Calculated properties

Crystal & Symmetry & Functional & Result \\
\hline
Sc2HfS5 & Cmcm & DFT-r2SCAN & vib. entropy (50 K) 27.2 J/(mol K); vib. entropy (100 K) 76.8 J/(mol K); vib. entropy (200 K) 169.6 J/(mol K); vib. entropy (298 K) 238.4 J/(mol K); vib. entropy (600 K) 370.4 J/(mol K); vib. entropy (1000 K) 470.4 J/(mol K) \\
LiRu$_{2}$W & Fm$\bar{3}$m & PBEsol+DMFT & linear specific heat coefficient γ 7.264 mJ/(mol K²) \\